Computed values

(0001) CoFe4 surface (space group P-3m1), t_film = 19.2 Å | PBEsol+DMFT | Sommerfeld coefficient: 27.695 mJ/(mol K²)
Cr7Ga (space group I4/mmm) | PBEsol+DMFT | Sommerfeld coefficient: 15.512 mJ/(mol K²)